First-principles data

DFT (r2SCAN) gives monoclinic La₃Pd₂Ge₇ (P2/m) a states at the Fermi level of 0.34 per eV per atom.